Crystal	Symmetry	Method	Result
PdSnF$_{6}$	R-3m, No. 166	DFT (PBEsol)	unit cell volume (hexagonal axes) 310.4 Å³; number of atoms in the cell 24; volume per atom 12.94 Å³
Ga2SbAs	Pmn21	DFT (r2SCAN)	conventional cell volume (8 atoms) 213.2 Å³
rubidium fluoride	P6$_{3}$/mmc, No. 194	DFT (r2SCAN)	unit-cell volume (Z = 2) 88.48 Å³
ScAl$_{2}$GaN$_{4}$	Cmmm, No. 65	SevenNet-l3i5 (machine-learned potential)	cell volume V (16 atoms) 153.6 Å³
Zn$_{2}$(OH)$_{4}$·5H$_{2}$O	C2, No. 5	r2SCAN+rVV10	unit cell volume (Z = 2) 395.5 Å³
Nb6Co2BiSb	Pm	r2SCAN+rVV10	unit cell volume 180.2 Å³; number of atoms in the cell 10
TiWAl	P-6m2, No. 187	DFT (r2SCAN)	unit cell volume 47.36 Å³; number of atoms in the cell 3
InB3N4	P-43m	SevenNet-0 (machine-learned potential)	unit cell volume (Z = 1) 65.62 Å³
Zr$_{2}$CoNiSi$_{2}$	C2/m, No. 12	PET-OMat-S (machine-learned potential)	volume of the conventional unit cell 179.1 Å³; number of atoms in the cell 12
germanium	-	SevenNet-0 (machine-learned potential)	unit cell volume (8 atoms) 190.2 Å³
Ca$_{2}$Pd$_{2}$In	Immm, No. 71	PET-OMAD-S (machine-learned potential)	conventional cell volume 223.4 Å³; number of formula units Z 2
TaPt$_{3}$	P-6m2, No. 187	MACE-MPA-0 (machine-learned potential)	unit cell volume 64.72 Å³; number of formula units Z 1